Within PET-OMat-S (machine-learned potential), TiMnSn2O8 (Immm, orthorhombic) is found to have a unit cell volume (24 atoms) of 274.7 Å³.
Within PBE+D3(BJ), AuGaSSe (R3m) (remark: doubtful) is found to have a unit cell volume (hexagonal axes, Z = 3) of 283.7 Å³ and a volume per atom of 23.64 Å³.
Within revPBE+D3, NaBrO3 (P213) is found to have a unit cell volume of 307.4 Å³ and a number of atoms in the cell of 20.
NbRu3 (P6_3/mmc, hexagonal) was studied in rVV10, where its unit cell volume (8 atoms) equals 121.9 Å³.
In3P2Sb (I-4m2) was studied in PBEsol, where its unit cell volume equals 339.2 Å³ and its number of atoms in the cell equals 12.
Within PBEsol, V2Ir3Al (P4/mmm) is found to have a unit cell volume (Z = 1) of 80.70 Å³.
Li4LuSc3Te8 (C2/m) was studied in PBEsol, where its unit cell volume equals 801.9 Å³ and its number of atoms in the cell equals 32.
ScAlZrSe5 (C2/m, monoclinic) was studied in r2SCAN+rVV10, where its unit cell volume (Z = 4) equals 813.1 Å³.
Within r²SCAN, SrSc12S19 (P6_3/mmc, hexagonal) is found to have a unit cell volume (Z = 2) of 1441 Å³.
Pd8Al (I4/mmm, tetragonal) was studied in PET-OMat-S (machine-learned potential), where its unit cell volume (18 atoms) equals 271.7 Å³ and its volume per atom equals 15.09 Å³.
Ga7C (P1, triclinic) was studied in r²SCAN, where its unit cell volume (Z = 10) equals 1479 Å³.
Within r²SCAN, MnP-type platinum monogermanide (Pnma, orthorhombic) is found to have a unit cell volume (Z = 4) of 131.4 Å³ and a volume per atom of 16.42 Å³.
Nb6PtAl (Pm-3) was studied in PET-OMat-S (machine-learned potential), where its unit cell volume equals 141.3 Å³, its number of formula units Z equals 1 and its volume per atom equals 17.66 Å³.
Within BEEF-vdW, LaYCu2Si2 (P-3m1, trigonal) is found to have a unit cell volume (Z = 1) of 120.7 Å³.
Ni2CuGa4 (I4/mmm) was studied in PBEsol, where its unit cell volume equals 188.8 Å³ and its number of formula units Z equals 2.
Within LDA, SiO2 (silica) (I-42d, tetragonal) is found to have a unit cell volume of 394.2 Å³ and a number of formula units Z of 12.
Within PET-OMat-S (machine-learned potential), Ge3C (Imm2, orthorhombic) is found to have a unit cell volume of 287.8 Å³ and a number of formula units Z of 4.
Au (Im-3m) was studied in EAM (force field), where its unit cell volume equals 34.51 Å³ and its number of atoms in the cell equals 2.
CdHg3S3Te (Pmn2_1, orthorhombic) was studied in PET-OMat-S+D3(BJ) (machine-learned potential), where its unit cell volume (16 atoms) equals 446.1 Å³.
Cs2RbAl2AsSe3 (P2_1/m, monoclinic) was studied in r2SCAN+rVV10, where its unit cell volume (36 atoms) equals 1185 Å³.
Within SevenNet-l3i5 (machine-learned potential), Cr4CuTe8 (F-43m) is found to have a unit cell volume (52 atoms) of 1346 Å³.
Ti3Mo2 (R-3m) was studied in r²SCAN, where its unit cell volume (hexagonal axes, 15 atoms) equals 243.0 Å³.
Within r²SCAN, CaAgAuGeS4 (C2, monoclinic) is found to have a unit cell volume of 368.7 Å³ and a number of formula units Z of 2.
wurtzite aluminum phosphide was studied in LDA, where its unit cell volume equals 79.90 Å³ and its number of atoms in the cell equals 4.
PtCuTe4 (P2/m, monoclinic) was studied in HSE06, where its unit cell volume (6 atoms) equals 150.1 Å³ and its volume per atom equals 25.02 Å³.
Within SCAN+rVV10, BeCdSSe (Pmc2_1, orthorhombic) is found to have a unit cell volume (Z = 2) of 164.4 Å³ and a volume per atom of 20.55 Å³.
LaVS4 (P2_1/c, monoclinic) was studied in r2SCAN+rVV10, where its unit cell volume equals 482.9 Å³ and its number of formula units Z equals 4.
BiTaC2 (P3m1, trigonal) was studied in PBE+D3(BJ), where its unit cell volume equals 208.4 Å³ and its number of formula units Z equals 3.
Within MACE-MPA-0 (machine-learned potential), Ba3GeO (Imma, orthorhombic) is found to have a unit cell volume (20 atoms) of 636.5 Å³.
Within PBEsol, HfZr2BC (C2/c, monoclinic) (remark: doubtful: it relaxed to a cell whose proportions differ from the given one's by over 8%) is found to have a unit cell volume (Z = 4) of 314.7 Å³.
Within HSE06, Cs6GaSb3 (P2_1/m, monoclinic) is found to have a unit cell volume of 916.8 Å³, a number of atoms in the cell of 20 and a volume per atom of 45.84 Å³.
Ti2TaS5Se (P3m1, trigonal) was studied in r2SCAN+D3(BJ), where its unit cell volume equals 175.7 Å³ and its number of atoms in the cell equals 9.